Simulation summary

Task: estimate the MACE-MPA-0 (machine-learned potential) result for ZnCdSn2O6 in R3, rhombohedral.
Answer: unit cell volume (hexagonal axes) 379.7 Å³ and number of atoms in the cell 30

Q: What does r2SCAN+rVV10 give for RaBa2Cl6 in P-3m1, trigonal?
A: The unit cell volume is 298.1 Å³, the number of atoms in the cell is 9 and the volume per atom is 33.12 Å³.

Task: estimate the r²SCAN result for ZrVGe in P4/nmm, tetragonal.
Answer: unit-cell volume 101.1 Å³, number of formula units Z 2 and volume per atom 16.85 Å³

Task: estimate the PBE result for Fe4CoNi2 in R-3m.
Answer: volume of the conventional unit cell (hexagonal axes, Z = 3) 242.2 Å³

Task: estimate the r²SCAN result for Ti3SbH in Pm-3m.
Answer: volume of the unit cell 71.35 Å³ and number of atoms in the cell 5

Task: estimate the r²SCAN result for Zn2SnSiP4 in C2.
Answer: unit-cell volume 330.5 Å³ and number of formula units Z 2

Q: What does PBE+U give for Li2CoCrF7 in C2/m, monoclinic?
A: The cell volume is 533.7 Å³ and the number of formula units Z is 4.

Q: What does PBE give for aluminium niobate in P-4m2, tetragonal?
A: The unit cell volume (Z = 1) is 60.62 Å³.